Simulation summary

When ZnCd₂Ge₂O₇ [P4̄2₁m] is calculated with MACE-MPA-0 (machine-learned potential), the enthalpy of formation is -1.53 eV/atom. We ran HSE06 on the (110) surface of Rb2MnTe2 [Ibam] (ending in Rb over Te, from the bulk band edges) and found that its surface ionization potential (IP) is 3.53 eV. When AuY₂ [Pnma] is calculated with PBEsol with spin–orbit coupling, the superconducting energy gap is 0.066 meV, the London penetration length is 110 nm, the coherence length is 490 nm, the phonon-enhanced Sommerfeld coefficient is 9.6 mJ/(K² mol of formula units), the N_↑(E_F) + N_↓(E_F) is 0.94 per eV per atom and the plasma energy ħω_p is 2.2 eV. We ran DD-RSH-CAM on the point defect Rbᵢ in PtRb₂Cl₆ [Fm3̄m] (remark: further charges may be stable) and found that its trap level E_t − E_v (+/0) is 3.90 eV and its trap depth E_c − E_t (+/0) is 0.98 eV. When the point defect Sr_Hf in perovskite HfSrS₃ [Pnma] is calculated with HSE06 (remark: further charges may be stable), the trap level E_t − E_v (0/2−) is 0.99 eV and the trap depth E_c − E_t (0/2−) is 1.33 eV. When La(HCO2)3 [R3m] is calculated with r2SCAN, the elastic constant C11 is 120 GPa, the elastic constant C12 is 63.4 GPa, the elastic constant C13 is 50.4 GPa, the elastic constant C33 is 114 GPa, the elastic constant C44 is 27.3 GPa and the elastic constant C14 is -8.8 GPa. We ran r2SCAN on NbHf₅Si₄ [P4/m] and found that its bare plasma frequency ω_pl is 3.74 eV, its square root of the mean-square Fermi velocity is 4.25 ×10⁵ m/s, its figure of merit ρ_0λ is 15.4 ×10⁻¹⁶ Ω m², its smallest principal plasma frequency is 3.68 eV, its maximum plasma frequency is 3.77 eV and its resistivity × MFP along the best axis is 15.0 ×10⁻¹⁶ Ω m². When Na2Bi2US6 [C2/m] is calculated with r²SCAN+rVV10, the electron band mass is 15.00 m_0. When SnPdEr [Pnma] is calculated with r2SCAN, the DOS at the Fermi level (SOC included) is 0.40 per eV per atom. When TaN [P6₃/mmc] is calculated with PBEsol, the enthalpy of formation is -1.25 eV/atom. In experiments on TaN (phase not stated), the formation enthalpy is -251 kJ/mol (single crystal, 298 K). We ran PBEsol on GaIn₃P₄ [P4̄m2] and found that its volume per atom is 24.0 Å^3/atom. When Mg₃PtO₈B₂ [C2/m] (evaluated at temperature T = 600 K) is calculated with r2SCAN, the median free path of the heat carriers is 23 nm, the thermal-conductivity-weighted median phonon group velocity is 3.7 km/s and the κ-weighted median phonon relaxation time is 6.4 ps. We ran r²SCAN+rVV10 on the Mo₃Ga(111)/BaMg₂As₂(0001) interface and found that its d_min (film–substrate) is 2.57 Å and its interfacial dipole energy is 0.890 eV. We ran r2SCAN on AgZr₂Si [P2/m] and found that its volume per atom is 18.9 Å^3/atom. We ran HSE06 with spin–orbit coupling on the interface of Al₀.₉₃₇₅In₀.₀₆₂₅N with Ga₀.₁₂₅Al₀.₈₇₅N, coherently strained to (0001)-oriented AlN (remark: this method failed a lab check: barrier for holes) and found that its band offset VBM(first layer) − VBM(second layer) is 0.136 eV. We ran HSE06 on Ga₂NiSe₄ [P3̄m1] and found that its calculated E_g (1L) is 1.77 eV. We ran r2SCAN on a random alloy of Mg0.75Zn0.25SiP2 [I-42d] and found that its energy of mixing is 9.7 meV per atom, its symmetric Margules parameter W is 0.207 eV per shared site, its crystal density is 2.54 g cm⁻³ and its excess volume relative to Vegard's law is 0.1 %. When Ga₃MgLa [I4̄m2] is calculated with r2SCAN, the unscreened plasma energy of the conduction electrons is 3.76 eV, the unscreened plasma energy (minimum over polarisation directions) is 3.43 eV, the lowest volume plasmon energy E_p is 13.08 eV, the solar absorptance α_s (opaque) is 40 %, the luminous transmittance of a 10 nm thick film is 17 % and the hyperbolic bandwidth is 0.00 eV. We ran r2SCAN on Pd₄Mg₄Sr₃ [Immm] and found that its unscreened plasma energy of the conduction electrons is 3.95 eV, its unscreened plasma energy (minimum over polarisation directions) is 3.11 eV, its lowest volume plasmon energy E_p is 6.85 eV, its localized surface plasmon resonance quality factor −ε_1/ε_2 at 633 nm is 0.79, its solar absorptance α_s (opaque) is 34 % and its luminous transmittance of a 10 nm thick film is 39 %. When Cr₂BaP₂ [I4/mmm] is calculated with r2SCAN, the wavelength of the dip in R(λ) is 740 nm and the dip reflectance is 28 %. We ran r2SCAN on IrMn₂Ge [P4/mmm] and found that its shear modulus G is 78.3 GPa, its elastic modulus (E) is 202 GPa, its Poisson's ratio is 0.29, its crystal density is 11.1 g cm⁻³, its bulk modulus is 160 GPa and its universal anisotropy index A^U is 0.26. When Bi₅O₇F [C2/m] is calculated with r²SCAN+rVV10 shifted to the HSE06 gap, the n(0) is 2.27, the high-frequency dielectric constant is 5.13, the 589 nm refractive index is 2.36, the optical birefringence (λ → ∞) is 0.048, the birefringence at 589 nm is 0.057 and the Abbe no. is 17. We ran r2SCAN on Sn₃PdRh₂Y₃ [P6̄2m] and found that its room-temperature resistivity is 31.0 μΩ-cm. We ran HSE06 on C12H8F2N2O2 [P-1] and found that its calculated band gap E_g is 3.00 eV. We ran r2SCAN on U₃PaRb₂O₁₂ [R3̄m] and found that its protactinium 6d density of states at the Fermi energy per eV per protactinium atom is 0.005, its protactinium 5f density of states at the Fermi energy per eV per protactinium atom is 0.020, its uranium 6d density of states at the Fermi energy per eV per uranium atom is 0.002, its uranium 5f density of states at the Fermi energy per eV per uranium atom is 3.48 and its oxygen 2p density of states at the Fermi energy per eV per oxygen atom is 0.002. When GaInPd₂Mg₄ [P6̄m2] is calculated with r2SCAN (remark: metallic, and in good metals electrons carry most of the heat), the B/G ratio is 2.24, the longitudinal acoustic velocity is 4.77 km/s, the S-wave velocity V_S is 2.52 km/s, the Debye velocity is 2.82 km/s, the θ_D is 315 K and the κ_L,min is 0.77 W m-1 K-1. When V₄Si₃Ge [R3] is calculated with PET-OMAD-S (machine-learned potential), the incompressibility is 175 GPa. When Pt₇Ce₂Si₄ [Pnma] is calculated with r2SCAN, the N(E_F) is 0.55 per eV per atom. When In₅Ir₂Ti₄ [P2/m] is calculated with r2SCAN, the bare plasma frequency ω_pl is 1.96 eV, the square root of the mean-square Fermi velocity is 2.81 ×10⁵ m/s, the figure of merit ρ_0λ is 40.6 ×10⁻¹⁶ Ω m², the smallest principal plasma frequency is 1.48 eV, the maximum plasma frequency is 2.20 eV and the resistivity × MFP along the best axis is 31.0 ×10⁻¹⁶ Ω m². When GaRu₂MgSc₄ [R3̄m] is calculated with r2SCAN, the L* (CIELAB colour) is 76, the a* is -7, the colour coordinate b* is 5 and the C* value in CIELAB color space is 8. When KBe4As2P [C2/m] is calculated with r2SCAN (remark: doubtful: the cell may not be fully relaxed), the calculated band gap E_g is 0.35 eV. When Cs₃AsSe₃ [P2₁3] is calculated with r²SCAN+rVV10, the incompressibility is 13 GPa.